{"formula": "HgAg₂SiTe₃S", "sg": "Cm", "xc": "r²SCAN+rVV10", "unit cell volume (Z = 2) [Å³]": 455.7}
{"formula": "Zn₂Ni₄ScYSr₂", "sg": "C222", "xc": "HSE", "unit cell volume (Z = 2) [Å³]": 403.8}
{"formula": "GaAuTa₂", "sg": "Cmm2", "xc": "r²SCAN", "unit cell volume (8 atoms) [Å³]": 136.7, "volume per atom [Å³]": 17.08}
{"formula": "Na₃Lu₂P₃O₁₂", "sg": "C2/c", "xc": "r²SCAN", "unit cell volume (Z = 4) [Å³]": 1082, "volume per atom [Å³]": 13.52}
{"formula": "B2 MgLi", "sg": "Pm3̄m", "xc": "GGA-PBE", "unit cell volume (2 atoms) [Å³]": 40.45, "volume per atom [Å³]": 20.22}
{"formula": "AlYO₃", "sg": "P6₃cm", "xc": "r²SCAN", "unit cell volume (30 atoms) [Å³]": 350.0, "volume per atom [Å³]": 11.67}
{"formula": "La₇SbBr₁₂", "sg": "R3̄", "xc": "r²SCAN+rVV10", "unit cell volume (hexagonal axes, 60 atoms) [Å³]": 2111, "volume per atom [Å³]": 35.19}
{"formula": "WAs₂", "sg": "C2/m", "xc": "SCAN", "unit cell volume (Z = 4) [Å³]": 199.0}